Computed values

amorphous 81TiO2·19Nb2O5 was studied in r2SCAN+rVV10 (remark: a learned potential made the glass; this method failed its lab check; its conductivities tend to be low), where its thermal conductivity (Allen-Feldman, 300 K) equals 1.02 W/mK and its D_th at 300 K equals 0.417 mm²/s.

a-Si20C80 (at.%, mass density 2.629 g cm⁻³) was studied in r2SCAN+rVV10 (remark: a learned potential made the glass; this method failed its lab check; its conductivities tend to be low), where its thermal conductivity (Allen-Feldman, 300 K) equals 1.33 W/mK and its D_th at 300 K equals 0.679 mm²/s.

a-Ge36Se42S22 was studied in r2SCAN+rVV10 (remark: a learned potential made the glass; this method failed its lab check; its conductivities tend to be low), where its thermal conductivity (Allen-Feldman, 300 K) equals 0.164 W/mK and its D_th at 300 K equals 0.125 mm²/s.

Within r2SCAN+rVV10, indium-gallium-zinc-oxygen glass (14.3 at.% In, 14.3 at.% Ga, 14.3 at.% Zn and 57.1 at.% O) (remark: a learned potential made the glass; this method failed its lab check; its conductivities tend to be low) is found to have a thermal conductivity (Allen-Feldman, 300 K) of 0.783 W/mK and a D_th at 300 K of 0.302 mm²/s.

Within r2SCAN+rVV10, a-Zr0.54Hf0.38Ba0.08O0.768N0.768 (remark: a learned potential made the glass; this method failed its lab check; its conductivities tend to be low) is found to have a thermal conductivity (Allen-Feldman, 300 K) of 0.800 W/mK and a D_th at 300 K of 0.347 mm²/s.

amorphous 28.9Al2O3·27.3Ta2O5·43.8HfO2 was studied in r2SCAN+rVV10 (remark: a learned potential made the glass; this method failed its lab check; its conductivities tend to be low), where its thermal conductivity (Allen-Feldman, 300 K) equals 0.777 W/mK and its D_th at 300 K equals 0.329 mm²/s.

Within r2SCAN+rVV10, amorphous Sb47Ge15Te38 (remark: a learned potential made the glass; this method failed its lab check; its conductivities tend to be low) is found to have a thermal conductivity (Allen-Feldman, 300 K) of 0.162 W/mK and a D_th at 300 K of 0.131 mm²/s.

Within r2SCAN+rVV10, a-Sn13Ge18Sb6Se63 (remark: a learned potential made the glass; this method failed its lab check; its conductivities tend to be low) is found to have a thermal conductivity (Allen-Feldman, 300 K) of 0.157 W/mK and a D_th at 300 K of 0.119 mm²/s.

a-C75H25 (at.%, mass density 1.807 g cm⁻³) was studied in r2SCAN+rVV10 (remark: a learned potential made the glass; this method failed its lab check; its conductivities tend to be low), where its thermal conductivity (Allen-Feldman, 300 K) equals 1.15 W/mK and its D_th at 300 K equals 0.715 mm²/s.

Within r2SCAN+rVV10, amorphous Sn61Zn20Hf19 oxide (remark: a learned potential made the glass; this method failed its lab check; its conductivities tend to be low) is found to have a thermal conductivity (Allen-Feldman, 300 K) of 0.821 W/mK and a D_th at 300 K of 0.324 mm²/s.

Within r2SCAN+rVV10, amorphous Si90Y10 oxide (remark: a learned potential made the glass; the cells have voids; this method failed its lab check; its conductivities tend to be low) is found to have a thermal conductivity (Allen-Feldman, 300 K) of 0.855 W/mK and a D_th at 300 K of 0.492 mm²/s.

amorphous Si52N23H18B7 at 2.011 g/cm³ was studied in r2SCAN+rVV10 (remark: a learned potential made the glass; this method failed its lab check; its conductivities tend to be low), where its thermal conductivity (Allen-Feldman, 300 K) equals 0.607 W/mK and its D_th at 300 K equals 0.374 mm²/s.

Within r2SCAN+rVV10, amorphous Sb35Ge17Se48 (remark: a learned potential made the glass; this method failed its lab check; its conductivities tend to be low) is found to have a thermal conductivity (Allen-Feldman, 300 K) of 0.150 W/mK and a D_th at 300 K of 0.113 mm²/s.

Within r2SCAN+rVV10, a-As40Te20Se40 (at.%) (remark: a learned potential made the glass; this method failed its lab check; its conductivities tend to be low) is found to have a thermal conductivity (Allen-Feldman, 300 K) of 0.140 W/mK and a D_th at 300 K of 0.106 mm²/s.

Within r2SCAN+rVV10, amorphous Si59Sr33Ca8 oxide (remark: a learned potential made the glass; this method failed its lab check; its conductivities tend to be low) is found to have a thermal conductivity (Allen-Feldman, 300 K) of 0.631 W/mK and a D_th at 300 K of 0.329 mm²/s.

Within r2SCAN+rVV10, a-Si0.9Y0.1O0.549N0.934 (remark: a learned potential made the glass; this method failed its lab check; its conductivities tend to be low) is found to have a thermal conductivity (Allen-Feldman, 300 K) of 1.04 W/mK and a D_th at 300 K of 0.534 mm²/s.